DFT results

- cubic calcium fluoride (CaF2) in Fm-3m, Y–O defect pair (YCa–OF): HSE06 (remark: the host may rearrange around O_F–Y_Ca(-2)) μ_spin(q = -2) 0 Bohr magnetons
- baddeleyite (zirconia), Zr-site vacancy (VZr): HSE06 (remark: the host may rearrange around v_Zr(-1); v_Zr can rearrange into a lower defect) μ_spin(q = -1) 1 Bohr magnetons
- zinc-blende SiGe in F-43m, Ga on Si's site next to interstitial H, an ordered alloy: HSE06 μ_spin(q = 0) 0 Bohr magnetons, μ_spin(q = -2) 0 Bohr magnetons
- zinc-blende aluminum arsenide in F-43m, vacancy–Te defect pair (VAs–TeAs): HSE06 (remark: Te_As–v_As can rearrange into a lower defect) μ_spin(q = +2) 0 Bohr magnetons, μ_spin(q = 0) 0 Bohr magnetons
- theta-alumina, Mg–Ga defect pair (MgAl–GaAl): HSE06 μ_spin(q = +1) 2 Bohr magnetons, μ_spin(q = 0) 1 Bohr magnetons, μ_spin(q = -1) 0 Bohr magnetons
- sphalerite zinc telluride, H–N defect pair (H_i–N_Te): HSE06 (remark: the host may rearrange around N_Te–H_i(-2)) μ_spin(q = -2) 0 Bohr magnetons
- 4H-silicon carbide in P6_3mc, silicon divacancy (VSi–VSi): HSE06 (remark: v_Si–v_Si(-1) can rearrange into a lower defect; the host may rearrange around v_Si–v_Si(-1); another spin is within 0.1 eV) μ_spin(q = -1) 3 Bohr magnetons
- monoclinic HfO2 in P21/c, Ba on Hf's site next to Sn on Hf's site: HSE06 μ_spin(q = -1) 1 Bohr magnetons, μ_spin(q = -2) 0 Bohr magnetons